triclinic C18H14MnN8O4 (#2) | r2SCAN+rVV10 | NN O–H separation 0.98 Å | NN C–H separation 1.09 Å | NN C–N separation 1.16 Å | NN C–O separation 1.32 Å | first-neighbor distance r(C–C) 1.39 Å | NN Mn–N separation 2.17 Å
tetragonal Zn2SeS (#122) | r²SCAN | density ρ 4.76 g/cm^3 | decomposition energy ΔE_d (compound minus competing phases) 6 meV atom⁻¹ | cohesive energy of the solid 3.01 eV/atom